We ran r2SCAN+rVV10 on amorphous ZrTiSiOx (Zr:Ti:Si = 39:35:26) (remark: a learned potential made the glass; this method failed its lab check; its conductivities tend to be low) and found that its κ_AF at 100 K is 0.451 W m⁻¹ K⁻¹, its κ_AF at 150 K is 0.637 W m⁻¹ K⁻¹, its κ_AF at 200 K is 0.772 W m⁻¹ K⁻¹, its κ_AF at 250 K is 0.869 W m⁻¹ K⁻¹, its κ_AF at 400 K is 1.03 W m⁻¹ K⁻¹ and its κ_AF at 500 K is 1.09 W m⁻¹ K⁻¹.
When amorphous Si₀.₆₄Al₀.₂₅P₀.₁₁Ox is calculated with r2SCAN+rVV10 (remark: a learned potential made the glass; this method failed its lab check; its conductivities tend to be low), the κ_AF at 600 K is 1.10 W m⁻¹ K⁻¹.
We ran r2SCAN+rVV10 on amorphous Zr48Ta42Hf10 oxide (remark: a learned potential made the glass; this method failed its lab check; its conductivities tend to be low) and found that its κ_AF at 100 K is 0.421 W m⁻¹ K⁻¹, its κ_AF at 150 K is 0.594 W m⁻¹ K⁻¹, its κ_AF at 200 K is 0.722 W m⁻¹ K⁻¹, its κ_AF at 250 K is 0.816 W m⁻¹ K⁻¹, its κ_AF at 400 K is 0.969 W m⁻¹ K⁻¹ and its κ_AF at 500 K is 1.02 W m⁻¹ K⁻¹.
When amorphous As–Te–Se (7 at.% As, 28 at.% Te and 65 at.% Se) is calculated with r2SCAN+rVV10 (remark: a learned potential made the glass; this method failed its lab check; its conductivities tend to be low), the κ_AF at 100 K is 0.133 W m⁻¹ K⁻¹, the κ_AF at 150 K is 0.138 W m⁻¹ K⁻¹, the κ_AF at 200 K is 0.140 W m⁻¹ K⁻¹, the κ_AF at 250 K is 0.141 W m⁻¹ K⁻¹, the κ_AF at 400 K is 0.142 W m⁻¹ K⁻¹ and the κ_AF at 500 K is 0.143 W m⁻¹ K⁻¹.
We ran r2SCAN+rVV10 on amorphous Ge–Sb–Te–Se (8 at.% Ge, 27 at.% Sb, 8 at.% Te and 57 at.% Se) (remark: a learned potential made the glass; this method failed its lab check; its conductivities tend to be low) and found that its κ_AF at 600 K is 0.151 W m⁻¹ K⁻¹.
We ran r2SCAN+rVV10 on amorphous Si₀.₆₃Y₀.₃₇Ox (remark: a learned potential made the glass; this method failed its lab check; its conductivities tend to be low) and found that its κ_AF at 600 K is 0.861 W m⁻¹ K⁻¹.
When amorphous SiNaOx (Si:Na = 84:16) is calculated with r2SCAN+rVV10 (remark: a learned potential made the glass; this method failed its lab check; its conductivities tend to be low), the κ_AF at 100 K is 0.464 W m⁻¹ K⁻¹, the κ_AF at 150 K is 0.638 W m⁻¹ K⁻¹, the κ_AF at 200 K is 0.758 W m⁻¹ K⁻¹, the κ_AF at 250 K is 0.844 W m⁻¹ K⁻¹, the κ_AF at 400 K is 0.997 W m⁻¹ K⁻¹ and the κ_AF at 500 K is 1.05 W m⁻¹ K⁻¹.
When amorphous GeTe4 is calculated with r2SCAN+rVV10 (remark: a learned potential made the glass; this method failed its lab check; its conductivities tend to be low), the κ_AF at 100 K is 0.118 W m⁻¹ K⁻¹, the κ_AF at 150 K is 0.122 W m⁻¹ K⁻¹, the κ_AF at 200 K is 0.123 W m⁻¹ K⁻¹, the κ_AF at 250 K is 0.124 W m⁻¹ K⁻¹, the κ_AF at 400 K is 0.125 W m⁻¹ K⁻¹ and the κ_AF at 500 K is 0.125 W m⁻¹ K⁻¹.
When amorphous Sb35Te65 is calculated with r2SCAN+rVV10 (remark: a learned potential made the glass; this method failed its lab check; its conductivities tend to be low), the κ_AF at 600 K is 0.165 W m⁻¹ K⁻¹.
We ran r2SCAN+rVV10 on amorphous Ge–Sb–S (8 at.% Ge, 22 at.% Sb and 70 at.% S) (remark: a learned potential made the glass; this method failed its lab check; its conductivities tend to be low) and found that its κ_AF at 100 K is 0.144 W m⁻¹ K⁻¹, its κ_AF at 150 K is 0.159 W m⁻¹ K⁻¹, its κ_AF at 200 K is 0.166 W m⁻¹ K⁻¹, its κ_AF at 250 K is 0.170 W m⁻¹ K⁻¹, its κ_AF at 400 K is 0.175 W m⁻¹ K⁻¹ and its κ_AF at 500 K is 0.176 W m⁻¹ K⁻¹.
We ran r2SCAN+rVV10 on amorphous GaSiOx (Ga:Si = 79:21) (remark: a learned potential made the glass; this method failed its lab check; its conductivities tend to be low) and found that its κ_AF at 100 K is 0.430 W m⁻¹ K⁻¹, its κ_AF at 150 K is 0.569 W m⁻¹ K⁻¹, its κ_AF at 200 K is 0.658 W m⁻¹ K⁻¹, its κ_AF at 250 K is 0.720 W m⁻¹ K⁻¹, its κ_AF at 400 K is 0.819 W m⁻¹ K⁻¹ and its κ_AF at 500 K is 0.850 W m⁻¹ K⁻¹.
We ran r2SCAN+rVV10 on amorphous Hf62Nb38 oxide (remark: a learned potential made the glass; this method failed its lab check; its conductivities tend to be low) and found that its κ_AF at 100 K is 0.375 W m⁻¹ K⁻¹, its κ_AF at 150 K is 0.524 W m⁻¹ K⁻¹, its κ_AF at 200 K is 0.638 W m⁻¹ K⁻¹, its κ_AF at 250 K is 0.723 W m⁻¹ K⁻¹, its κ_AF at 400 K is 0.866 W m⁻¹ K⁻¹ and its κ_AF at 500 K is 0.912 W m⁻¹ K⁻¹.
We ran r2SCAN+rVV10 on amorphous Ta₀.₅₈Zr₀.₄₂Ox (remark: a learned potential made the glass; this method failed its lab check; its conductivities tend to be low) and found that its κ_AF at 600 K is 0.970 W m⁻¹ K⁻¹.
When amorphous Ge–Si–Te–Se (42 at.% Ge, 14 at.% Si, 27 at.% Te and 17 at.% Se) is calculated with r2SCAN+rVV10 (remark: a learned potential made the glass; this method failed its lab check; its conductivities tend to be low), the κ_AF at 600 K is 0.170 W m⁻¹ K⁻¹.
We ran r2SCAN+rVV10 on amorphous As–Sb–Se–S (17 at.% As, 50 at.% Sb, 24 at.% Se and 9 at.% S) (remark: a learned potential made the glass; this method failed its lab check; its conductivities tend to be low) and found that its κ_AF at 600 K is 0.171 W m⁻¹ K⁻¹.
We ran r2SCAN+rVV10 on amorphous silicon-boron (64 at.% Si and 36 at.% B, 2.424 g/cm3) (remark: a learned potential made the glass; this method failed its lab check; its conductivities tend to be low) and found that its κ_AF at 100 K is 0.412 W m⁻¹ K⁻¹, its κ_AF at 150 K is 0.563 W m⁻¹ K⁻¹, its κ_AF at 200 K is 0.653 W m⁻¹ K⁻¹, its κ_AF at 250 K is 0.708 W m⁻¹ K⁻¹, its κ_AF at 400 K is 0.783 W m⁻¹ K⁻¹ and its κ_AF at 500 K is 0.803 W m⁻¹ K⁻¹.
When amorphous Si66Zr22Ba12 oxynitride with 66% N is calculated with r2SCAN+rVV10 (remark: a learned potential made the glass; this method failed its lab check; its conductivities tend to be low), the κ_AF at 600 K is 0.954 W m⁻¹ K⁻¹.
When amorphous Si₀.₇₁P₀.₁₅Al₀.₁₄Ox is calculated with r2SCAN+rVV10 (remark: a learned potential made the glass; the cells have voids; this method failed its lab check; its conductivities tend to be low), the κ_AF at 100 K is 0.458 W m⁻¹ K⁻¹, the κ_AF at 150 K is 0.636 W m⁻¹ K⁻¹, the κ_AF at 200 K is 0.760 W m⁻¹ K⁻¹, the κ_AF at 250 K is 0.851 W m⁻¹ K⁻¹, the κ_AF at 400 K is 1.01 W m⁻¹ K⁻¹ and the κ_AF at 500 K is 1.08 W m⁻¹ K⁻¹.
When amorphous SiCaOx (Si:Ca = 89:11) is calculated with r2SCAN+rVV10 (remark: a learned potential made the glass; this method failed its lab check; its conductivities tend to be low), the κ_AF at 100 K is 0.462 W m⁻¹ K⁻¹, the κ_AF at 150 K is 0.640 W m⁻¹ K⁻¹, the κ_AF at 200 K is 0.763 W m⁻¹ K⁻¹, the κ_AF at 250 K is 0.852 W m⁻¹ K⁻¹, the κ_AF at 400 K is 1.01 W m⁻¹ K⁻¹ and the κ_AF at 500 K is 1.07 W m⁻¹ K⁻¹.
We ran r2SCAN+rVV10 on amorphous Ta₀.₅Y₀.₅Ox (remark: a learned potential made the glass; this method failed its lab check; its conductivities tend to be low) and found that its κ_AF at 600 K is 0.896 W m⁻¹ K⁻¹.
We ran r2SCAN+rVV10 on amorphous tin indium gallium oxide (Sn₀.₆₂In₀.₂₁Ga₀.₁₇O₁.₈₁) (remark: a learned potential made the glass; this method failed its lab check; its conductivities tend to be low) and found that its κ_AF at 100 K is 0.451 W m⁻¹ K⁻¹, its κ_AF at 150 K is 0.604 W m⁻¹ K⁻¹, its κ_AF at 200 K is 0.710 W m⁻¹ K⁻¹, its κ_AF at 250 K is 0.785 W m⁻¹ K⁻¹, its κ_AF at 400 K is 0.902 W m⁻¹ K⁻¹ and its κ_AF at 500 K is 0.937 W m⁻¹ K⁻¹.
When amorphous Ti51Al31Nb18 oxide is calculated with r2SCAN+rVV10 (remark: a learned potential made the glass; this method failed its lab check; its conductivities tend to be low), the κ_AF at 600 K is 1.36 W m⁻¹ K⁻¹.
When amorphous Sn49In34Mg17 oxide is calculated with r2SCAN+rVV10 (remark: a learned potential made the glass; this method failed its lab check; its conductivities tend to be low), the κ_AF at 100 K is 0.415 W m⁻¹ K⁻¹, the κ_AF at 150 K is 0.558 W m⁻¹ K⁻¹, the κ_AF at 200 K is 0.659 W m⁻¹ K⁻¹, the κ_AF at 250 K is 0.730 W m⁻¹ K⁻¹, the κ_AF at 400 K is 0.840 W m⁻¹ K⁻¹ and the κ_AF at 500 K is 0.873 W m⁻¹ K⁻¹.
When amorphous Zn65In30Ga5 oxide is calculated with r2SCAN+rVV10 (remark: a learned potential made the glass; this method failed its lab check; its conductivities tend to be low), the κ_AF at 100 K is 0.467 W m⁻¹ K⁻¹, the κ_AF at 150 K is 0.596 W m⁻¹ K⁻¹, the κ_AF at 200 K is 0.681 W m⁻¹ K⁻¹, the κ_AF at 250 K is 0.739 W m⁻¹ K⁻¹, the κ_AF at 400 K is 0.824 W m⁻¹ K⁻¹ and the κ_AF at 500 K is 0.848 W m⁻¹ K⁻¹.